Task: estimate the r2SCAN+rVV10 result for sodium indium telluride (NaInTe2) (R-3m).
Answer: cell volume (hexagonal axes) 356.9 Å³, number of atoms in the cell 12 and volume per atom 29.74 Å³

Q: What does DFT-PBEsol give for TiSi (Cmmm)?
A: The cell volume (4 atoms) is 56.44 Å³ and the volume per atom is 14.11 Å³.

Q: What does DFT-PBEsol give for RuNi2Si3 (P-4m2)?
A: The cell volume is 79.21 Å³, the number of atoms in the cell is 6 and the volume per atom is 13.20 Å³.

Q: What does r2SCAN+rVV10 give for ZrWS3Se (P3m1)?
A: The cell volume (Z = 1) is 125.2 Å³.

Q: What does DFT (LDA) give for scandium nickel telluride (Sc6NiTe2) (P-62m)?
A: The cell volume is 181.8 Å³, the number of atoms in the cell is 9 and the volume per atom is 20.20 Å³.

Task: estimate the DFT-HSE06 result for BaMg2Cu2 (I4/mmm).
Answer: cell volume 245.3 Å³ and number of atoms in the cell 10

Q: What does DFT-r2SCAN give for PSY (Pnma)?
A: The cell volume is 480.5 Å³ and the number of formula units Z is 8.

Task: estimate the PET-OMAD-S (machine-learned potential) result for titanium niobium carbide (TiNbC2) (P4/mmm).
Answer: cell volume 41.96 Å³ and number of atoms in the cell 4

Task: estimate the r2SCAN+D3(BJ)+SOC result for intermetallic AuInSn (P42/mmc).
Answer: cell volume (Z = 2) 142.8 Å³

Task: estimate the r2SCAN+rVV10 result for C7H7N3O (P21/c).
Answer: cell volume 641.5 Å³, number of formula units Z 4 and volume per atom 8.910 Å³

Q: What does optB88-vdW give for Br6Li2RbSb (R-3)?
A: The cell volume (hexagonal axes) is 980.7 Å³ and the number of formula units Z is 3.

Q: What does r2SCAN+rVV10 give for intermetallic BaLaPdPt (Pmmn)?
A: The cell volume (8 atoms) is 218.6 Å³.

Task: estimate the PET-OMAD-S+D3(BJ) (machine-learned potential) result for HfS2Se2Sn (Pm).
Answer: cell volume 133.1 Å³ and number of formula units Z 1

Task: estimate the r2SCAN+rVV10 result for NaCuSnCl6 (P-31c).
Answer: cell volume 421.6 Å³ and number of atoms in the cell 18

Task: estimate the DFT-PBEsol result for AsH2K (C2).
Answer: cell volume (Z = 2) 160.6 Å³ and volume per atom 20.08 Å³

Q: What does rev-vdW-DF2 give for Al4AsBN4 (R3m)?
A: The cell volume (hexagonal axes, Z = 3) is 353.7 Å³.